| Formula | Space group | Case | Functional | Remark | Result |
|---|---|---|---|---|---|
| monoclinic Cu2InSe2S (010) surface | Cc, no. 9 | film thickness 17.6 Å | r²SCAN | - | surface energy σ 0.5 J m-2 |
| triclinic BaSi7P10 | P1, no. 1 | - | HSE06 + spin-orbit coupling | - | intrinsic σ/τ along the most conductive axis at 900 K 0.0030 ×10¹⁸ per Ω m s; undoped electrical conductivity over relaxation time along the second principal axis at 900 K 0.0018 ×10¹⁸ per Ω m s; undoped σ/τ along the least conducting axis at 900 K 0.0016 ×10¹⁸ per Ω m s |
| monoclinic lanthanum sulfobromide | P21/c, no. 14 | - | r²SCAN+rVV10 | - | average volume per atom 29 Å3/atom |
| Ni3In | P63/mmc | +3% biaxial strain in the (11-20) plane | PET-OMat-S (machine-learned potential) | - | lowest Γ-point phonon frequency excluding acoustic modes (imaginary reported as negative) 77.18 cm-1 |
| orthorhombic BaNdAgTe2Se | Cmcm, no. 63 | - | r²SCAN+rVV10 | - | mean Ag Bader volume 22.0 Å^3; mean Ba Bader volume 27.9 Å^3; mean Nd Bader volume 20.5 Å^3; mean Te Bader volume 42.2 Å^3; mean Se Bader volume 31.7 Å^3 |
| C2/m As2Te3(201) on P-4m2 AlInP2(100) [zincblende (110)] | - | - | r²SCAN+rVV10 with HSE06 band edges | - | valence band offset of the film with respect to the substrate 0.52 eV; conduction band offset of the film with respect to the substrate -1.00 eV |
| PbAl2ZrO6 | P-3m1 | (11-20) surface, 6.9 Å film | HSE06 | - | surface ionization potential (IP) 5.1 eV |
| glassy Te0.36Se0.34Ge0.3 | - | - | r²SCAN | a learned potential made the glass | static dielectric constant 15.846 |
| hexagonal La5Ge3 | P63/mcm, no. 193 | - | revPBE | - | net magnetic moment μ 0.0 μB/atom |
| trigonal PbBAsO5 | P31, no. 144 | - | r²SCAN | signs depend on the cell's orientation | electro-optical coefficient r33 -1.55 pm/V; electro-optical coefficient r22 0.83 pm/V; electro-optical coefficient r11 -0.65 pm/V; electro-optical coefficient r41 0.30 pm/V; electro-optical coefficient r51 0.21 pm/V; electro-optical coefficient r13 -0.06 pm/V |
| HfZr2C3 | P-3m1 | - | PBEsol + spin-orbit coupling | - | Drude plasma energy 3.2 eV; rms electron speed at EF 0.63 ×10⁶ m/s; ħω_ln 42 meV; coupling-weighted RMS phonon energy 52 meV; λ⟨ω²⟩ 430 meV²; median phonon energy weighted by α²F(ω)/ω 58 meV |
| tetragonal Zr3Co2Rh | P4/mmm, no. 123 | - | r²SCAN + spin-orbit coupling | - | magnetization due to electron spin 0.29 T |
| tetragonal Ga2SbS4 | P4/nnc, no. 126 | conduction-band electrons | HSE06 + spin-orbit coupling | - | Seebeck coefficient α for a doping density of 1e+18/cm³ at 300 K -654 μV K⁻¹; Seebeck coefficient α for a doping density of 1e+19/cm³ at 300 K -455 μV K⁻¹; Seebeck coefficient α for a doping density of 1e+20/cm³ at 300 K -259 μV K⁻¹; Seebeck coefficient α for a doping density of 1e+21/cm³ at 300 K -70 μV K⁻¹ |
| triclinic C26H22Br2N2O2 | P-1, no. 2 | - | r²SCAN+rVV10 | - | closest H–O contact distance 1.00 Å; closest C–H contact distance 1.08 Å; closest C–O contact distance 1.33 Å; closest C–N contact distance 1.34 Å; shortest C–C bond length 1.37 Å; closest H–Br contact distance 2.12 Å |
| orthorhombic Ba2AgF6 | Cmce, no. 64 | - | r²SCAN shifted to the HSE06 gap | - | na(589 nm) 1.70; b-axis refractive index at 589 nm 1.84; refractive index n in the crystallographic c direction at λ = 589 nm 1.77 |
| monoclinic Y2Zn5Si | P21/m, no. 11 | Al at the Zn position (3-fold site), substitution level 1/20 | PBEsol | - | density of electronic states g(E) within roughly 0.4 eV on either side of the Fermi level 0.342 states/eV per atom |